At the DFT (r2SCAN) level, Cu2 Zr1 (space group P6/mmm) shows a size of the Cu NMR quadrupolar coupling C_Q of 31.1 MHz and a highest nuclear quadrupole resonance frequency of copper of 15.6 MHz.

At the r2SCAN+rVV10 level, As1 Hg1 Rb1 Se3 (space group P21/m) shows a size of the As NMR quadrupolar coupling C_Q of 91.8 MHz and a highest nuclear quadrupole resonance frequency of arsenic of 46.2 MHz.

According to DFT (r2SCAN), Au5 In1 Sb1 (space group P4/mmm) has a size of the Sb NMR quadrupolar coupling C_Q of 118 MHz and a highest nuclear quadrupole resonance frequency of antimony of 35.3 MHz.

According to r2SCAN+U, Cr1 F6 Li2 (space group P21/c) has a size of the Cr NMR quadrupolar coupling C_Q of 41.4 MHz and a highest nuclear quadrupole resonance frequency of chromium of 20.7 MHz.